Calculations on Ca2Rh in I4/mmm with r2SCAN+rVV10 yield a partial DOS of Ca 3d states at EF per eV and Ca atom of 0.34 and a partial DOS of Rh 4d states at EF per eV and Rh atom of 0.23.
Calculations on ScMgZrIr in #216 with DFT (r2SCAN) yield a partial DOS of Sc 3d states at EF per eV and Sc atom of 0.13, a partial DOS of Zr 4d states at EF per eV and Zr atom of 0.26 and a partial DOS of Ir 5d states at EF per eV and Ir atom of 0.047.
With DFT (r2SCAN), we obtain for Sc2Co5SiB2 in #127 a partial DOS of Sc 3d states at EF per eV and Sc atom of 0.14, a partial DOS of Co 3d states at EF per eV and Co atom of 0.32, a partial DOS of Si 3p states at EF per eV and Si atom of 0.12 and a partial DOS of B 2p states at EF per eV and B atom of 0.085.
Calculations on La5AuIn2 in #55 with DFT (r2SCAN) yield a partial DOS of La 5d states at EF per eV and La atom of 1.16, a partial DOS of La 4f states at EF per eV and La atom of 0.13, a partial DOS of Au 5d states at EF per eV and Au atom of 0.16, a partial DOS of In 5s states at EF per eV and In atom of 0.036 and a partial DOS of In 5p states at EF per eV and In atom of 0.62.
With DFT (r2SCAN), we obtain for Ca3Ga4Ge2 in P-62m a partial DOS of Ca 3d states at EF per eV and Ca atom of 0.27, a partial DOS of Ga 4s states at EF per eV and Ga atom of 0.13, a partial DOS of Ga 4p states at EF per eV and Ga atom of 0.28, a partial DOS of Ge 4s states at EF per eV and Ge atom of 0.051 and a partial DOS of Ge 4p states at EF per eV and Ge atom of 0.27.
With DFT (r2SCAN), we obtain for Nd2Zn15Ge2 in #166 a partial DOS of Nd 5d states at EF per eV and Nd atom of 0.65, a partial DOS of Zn 3d states at EF per eV and Zn atom of 0.006, a partial DOS of Ge 4s states at EF per eV and Ge atom of 0.066 and a partial DOS of Ge 4p states at EF per eV and Ge atom of 0.18.
Calculations on CaRh2GaSn in #129 with DFT (r2SCAN) yield a partial DOS of Ca 3d states at EF per eV and Ca atom of 0.35, a partial DOS of Rh 4d states at EF per eV and Rh atom of 0.43, a partial DOS of Ga 4s states at EF per eV and Ga atom of 0.054, a partial DOS of Ga 4p states at EF per eV and Ga atom of 0.49, a partial DOS of Sn 5s states at EF per eV and Sn atom of 0.053 and a partial DOS of Sn 5p states at EF per eV and Sn atom of 0.35.
With DFT (r2SCAN), we obtain for Sc4RuSb in #11 a partial DOS of Sc 3d states at EF per eV and Sc atom of 0.64, a partial DOS of Ru 4d states at EF per eV and Ru atom of 0.24, a partial DOS of Sb 5s states at EF per eV and Sb atom of 0.012 and a partial DOS of Sb 5p states at EF per eV and Sb atom of 0.074.
Calculations on Ru4Al13 in C2/m with DFT (r2SCAN) yield a partial DOS of Ru 4d states at EF per eV and Ru atom of 0.41 and a partial DOS of Al 3p states at EF per eV and Al atom of 0.17.
With DFT (r2SCAN), we obtain for ScSn in #63 a partial DOS of Sc 3d states at EF per eV and Sc atom of 0.83, a partial DOS of Sn 5s states at EF per eV and Sn atom of 0.005 and a partial DOS of Sn 5p states at EF per eV and Sn atom of 0.26.
Calculations on Ba2PdPt4Sn3 in P-4m2 with DFT (r2SCAN) yield a partial DOS of Ba 5d states at EF per eV and Ba atom of 0.43, a partial DOS of Pd 4d states at EF per eV and Pd atom of 0.50, a partial DOS of Pt 5d states at EF per eV and Pt atom of 0.35, a partial DOS of Sn 5s states at EF per eV and Sn atom of 0.066 and a partial DOS of Sn 5p states at EF per eV and Sn atom of 0.56.
With DFT (r2SCAN), we obtain for Y3Pt2AuIn3 in #189 a partial DOS of Y 4d states at EF per eV and Y atom of 0.64, a partial DOS of Pt 5d states at EF per eV and Pt atom of 0.17, a partial DOS of Au 5d states at EF per eV and Au atom of 0.060, a partial DOS of In 5s states at EF per eV and In atom of 0.023 and a partial DOS of In 5p states at EF per eV and In atom of 0.47.
With DFT (r2SCAN), we obtain for PdPt2Ag4 in R-3m a partial DOS of Pd 4d states at EF per eV and Pd atom of 0.67, a partial DOS of Pt 5d states at EF per eV and Pt atom of 0.53 and a partial DOS of Ag 4d states at EF per eV and Ag atom of 0.036.
With DFT (r2SCAN), we obtain for BaCu2Ga2 in #15 a partial DOS of Ba 5d states at EF per eV and Ba atom of 0.44, a partial DOS of Cu 3d states at EF per eV and Cu atom of 0.069, a partial DOS of Ga 4s states at EF per eV and Ga atom of 0.029 and a partial DOS of Ga 4p states at EF per eV and Ga atom of 0.34.
With DFT (r2SCAN), we obtain for Mg2Ir5AlB2 in P4/mbm a partial DOS of Ir 5d states at EF per eV and Ir atom of 0.28, a partial DOS of Al 3p states at EF per eV and Al atom of 0.21 and a partial DOS of B 2p states at EF per eV and B atom of 0.17.
With DFT (r2SCAN), we obtain for Pd3Ag7 in #12 a partial DOS of Pd 4d states at EF per eV and Pd atom of 0.20 and a partial DOS of Ag 4d states at EF per eV and Ag atom of 0.046.